DFT results

formula & space group & theory & result \\
\hline
As₄I₂Se₅ & No. 166 & r2SCAN+rVV10 & E_f -0.12 eV per atom \\
CNb₂Zr & No. 194 & r2SCAN & E_f -0.37 eV per atom \\
Hf2Zr3Ir3N & Cmcm & r2SCAN & volumetric mass density 13.31 g/cm^3; signed distance to the hull of all other phases (positive above) 68 meV atom⁻¹; cohesive energy 7.33 eV per atom; DOS(EF) 0.74 per eV per atom \\
In2Se2S & Cm & r2SCAN+rVV10 & E_f -0.69 eV per atom \\